Computed values

K₃Cr₃TiO₈ (R-3m, no. 166) | r²SCAN+U | in-plane electron effective mass m*ab 2.8 m_0 | electron mass parallel to the c-axis 4.3 m_0
rock-salt PbPo(331) surface | r²SCAN+rVV10 | surface energy σ 0.45 J/m^2